DFT results

compound & symmetry & theory & remark & result \\
\hline
Bi₇AlTi₁₆O₄₄ & P1 & r²SCANh & - & cell volume 822.1 Å³; number of atoms in the cell 68 \\
LaScS₃ & Pnma & PBE & - & cell volume (20 atoms) 458.8 Å³ \\
Au₂InAlS₂Se₂ & P1 & HISS & - & cell volume 195.3 Å³; number of formula units Z 1; volume per atom 24.41 Å³ \\
antiperovskite Li₃SeH & - & mBEEF & - & cell volume (Z = 1) 59.13 Å³ \\
GaSn₂Si₂ & I4̄ & r²SCAN+rVV10 & - & cell volume (Z = 4) 522.2 Å³ \\
ordered WS₁.₅Se₀.₅ & P3m1 & GFN1-xTB (tight binding) & - & cell volume 104.6 Å³; number of atoms in the cell 6 \\
YRu2Cd3 & P6/mmm & SG4 & - & cell volume 117.1 Å³; number of formula units Z 1 \\
Zr₂WAg & P4/mmm & PBEsol & - & cell volume 75.61 Å³; number of atoms in the cell 4 \\
N & P63/mmc & r²SCAN+D3(BJ) & doubtful: two programs disagree under rev-vdW-DF2 & cell volume (4 atoms) 80.40 Å³; volume per atom 20.10 Å³ \\
Tl₂FeCl₅ & P4/mmm & r²SCAN+U+rVV10 & - & cell volume (8 atoms) 225.0 Å³; volume per atom 28.13 Å³ \\
SrAuBi & F-43m & r²SCAN+rVV10 & - & cell volume (12 atoms) 356.2 Å³; volume per atom 29.69 Å³ \\
NbNi & Pmma & PBEsol & - & cell volume (4 atoms) 55.24 Å³ \\
BaSi₂ & P6/mmm & PBEsol & - & cell volume (Z = 1) 72.40 Å³ \\
Hf₂S & P6₃/mmc & r²SCAN+rVV10 & - & cell volume (6 atoms) 115.1 Å³ \\
TlAu₂BiCl₆ & R3̄ & HSE06 & doubtful: it relaxed to a cell whose proportions differ from the given one's by over 8% & cell volume (hexagonal axes, 30 atoms) 979.6 Å³ \\
ordered SnSe₀.₅S₁.₅ & R3̄m & r²SCAN+rVV10 & - & cell volume (hexagonal axes, 36 atoms) 866.5 Å³; volume per atom 24.07 Å³ \\
Ga₄SnSb₂Te & I4̄ & HSE06+D3 & - & cell volume 450.4 Å³; number of atoms in the cell 16 \\
ZrTa₂C₃ & P3̄m1 & r²SCAN+SOC & - & cell volume 70.02 Å³; number of atoms in the cell 6 \\
TiAg₂ & P6/mmm & r2SCAN & - & cell volume (3 atoms) 50.82 Å³ \\
PdAu₂Sn₄ & R3̄m & optB88-vdW & - & cell volume (hexagonal axes) 521.0 Å³; number of formula units Z 3 \\
ordered LiBa₀.₅Sr₀.₅H₃ & Fm3̄m & HSE06 & - & cell volume 472.0 Å³; number of atoms in the cell 40 \\
BaSnSeS & P2₁/c & r²SCAN+rVV10 & - & cell volume (Z = 4) 497.8 Å³ \\
U₃Pd₂Ga₉ & Immm & r2SCAN & - & cell volume 522.2 Å³; number of formula units Z 2; volume per atom 18.65 Å³ \\
AuCu3-type YPt₃ & - & optB86b-vdW & - & cell volume 68.64 Å³; number of formula units Z 1; volume per atom 17.16 Å³ \\